{"formula": "CsLaSe2", "sg": "R-3m, no. 166", "xc": "r2SCAN meta-GGA", "net magnetisation per formula unit [Bohr magnetons]": 0.00}
{"formula": "RbTc2F11", "sg": "Ibam", "xc": "r2SCAN meta-GGA", "net magnetisation per formula unit [Bohr magnetons]": 0.00}
{"formula": "Ca4GdO(BO3)3", "sg": "Cm", "xc": "optB88-vdW", "net magnetisation per formula unit [Bohr magnetons]": 7.00}
{"formula": "FeNbO4", "sg": "Pnc2, no. 30", "xc": "HSE06 hybrid DFT", "remark": "not the ground state", "net magnetisation per formula unit [Bohr magnetons]": 5.00}
{"formula": "B4Lu3Y", "sg": "P-6m2, no. 187", "xc": "r2SCAN meta-GGA", "remark": "the magnetic order is undecided", "net magnetisation per formula unit [Bohr magnetons]": 0.61}
{"formula": "BHf5Sb3", "sg": "P6_3/mcm, no. 193", "xc": "r2SCAN meta-GGA", "net magnetisation per formula unit [Bohr magnetons]": 0.00}
{"formula": "Mn3Ge2Sb8", "sg": "R-3", "xc": "r2SCAN meta-GGA", "net magnetisation per formula unit [Bohr magnetons]": 10.96}
{"formula": "F3HgK", "sg": "Pm-3m, no. 221", "xc": "r2SCAN meta-GGA", "net magnetisation per formula unit [Bohr magnetons]": 0.00}